Compound  Symmetry  Case  Method  Remark  Result
Cu₂HgGeTe₂Se₂  Fmm2  -  r2SCAN+rVV10  -  real part of the relative permittivity at 633 nm 8.7; absorptive part ε2 of the complex permittivity for 633 nm light 7.3
Sc2AsO2  I4/mmm  -  DFT-r2SCAN  -  hyperbolic bandwidth 1.84 eV; avg. Im ε_inter for λ from 800 to 2500 nm 0.92
Ca₂Zn₆Sn₃  P6̄2m  -  DFT-r2SCAN  -  NN Zn–Zn separation 2.49 Å; nearest-neighbour bond length d(Zn–Sn) 2.66 Å; nearest-neighbour bond length d(Ca–Sn) 3.32 Å
ErSF (101) surface  P4/nmm  terminated by S over F  DFT-r2SCAN  4f levels left out  E − E_VBM of occupied surface states 0.36 eV; isotropic part of the surface stress tensor (positive for tension) 1.8 N/m